Computed values

Q: What does r²SCAN shifted to the HSE06 gap give for scandium tellurate (P42/mnm)?
A: The refractive index at 589 nm (E ⊥ c) is 1.95 and the index of refraction along c at a wavelength of 589 nm is 2.05.